With rev-vdW-DF2, we obtain for triclinic P₄SeO₇ (P1̄, #2) a cell volume V (Z = 2) of 375.6 Å³.
Calculations on orthorhombic TaMo₃ (Immm, #71) with PBEsol yield a cell volume V of 126.6 Å³ and a number of atoms in the cell of 8.
With PET-OMat-S+D3(BJ) (machine-learned potential), we obtain for BaTa2O6 (Pbam) a cell volume V of 252.9 Å³ and a number of atoms in the cell of 18.
Calculations on CaZnIn (Pnma) with r2SCAN yield a cell volume V (Z = 4) of 283.7 Å³.